{"formula": "Ge3VO8", "sg": "Cmmm", "xc": "r²SCAN", "E_f [eV per atom]": -2.0}
{"formula": "Ni2FeCl6", "sg": "P42/mnm", "xc": "r²SCAN+U", "E_f [eV per atom]": -1.0}
{"formula": "RhZr2", "sg": "I4/mcm", "xc": "GGA-PBE", "E_f [eV per atom]": -0.6}
{"formula": "RbDyO2", "sg": "R-3m", "xc": "r²SCAN", "E_f [eV per atom]": -3.0}
{"formula": "ordered Na0.5Li0.5F", "sg": "Fd-3m", "xc": "r²SCAN", "E_f [eV per atom]": -3.0}
{"formula": "PtK2Se2", "sg": "Immm", "xc": "HSE", "E_f [eV per atom]": -1.1}
{"formula": "Ta3Hf2C4N", "sg": "I4/mmm", "xc": "r²SCAN", "E_f [eV per atom]": -1.0}
{"formula": "thortveitite-type Sc2Ge2O7", "xc": "HSE", "E_f [eV per atom]": -2.7}